Simulation summary

compound & case & functional & remark & result \\
\hline
glassy TiO$_2$ & nitrogen interstitial, avg. over sites & HSE & this method missed its lab check; a learned potential made the glass & E$_t$ − E$_V$, vertical transition -1 → 0 1.34 eV; vertical (Franck–Condon) -1 → 0 transition level below the CBM 2.90 eV; E$_t$ − E$_V$, vertical transition -2 → -1 1.17 eV; vertical (Franck–Condon) -2 → -1 transition level below the CBM 3.09 eV; E$_t$ − E$_V$, vertical transition -2 → -3 3.49 eV; vertical (Franck–Condon) -2 → -3 transition level below the CBM 0.75 eV \\
glassy ZrO$_2$ & substitutional titanium impurity at the zirconium site, avg. over sites & HSE & this method missed its lab check; a learned potential made the glass; only 1 of 6 sites gave a value & E$_t$ − E$_V$, vertical transition -1 → -2 5.28 eV; vertical (Franck–Condon) -1 → -2 transition level below the CBM -0.30 eV \\
glassy Si$_2$N$_2$O & substitutional gadolinium impurity at the silicon site, avg. over sites & HSE & this method missed its lab check in oxides; a learned potential made the glass & E$_t$ − E$_V$, vertical transition 0 → -1 1.90 eV; vertical (Franck–Condon) 0 → -1 transition level below the CBM 2.88 eV \\
amorphous Si3N4 & As on N's site, mean over sites & HSE & this method missed its lab check in oxides; a learned potential made the glass & E$_t$ − E$_V$, vertical transition +1 → 0 1.58 eV; vertical (Franck–Condon) +1 → 0 transition level below the CBM 2.63 eV \\
glassy Al$_2$MgO$_4$ & fluorine interstitial, avg. over sites & HSE & this method missed its lab check; a learned potential made the glass & E$_t$ − E$_V$, vertical transition 0 → -1 3.49 eV; vertical (Franck–Condon) 0 → -1 transition level below the CBM 1.65 eV \\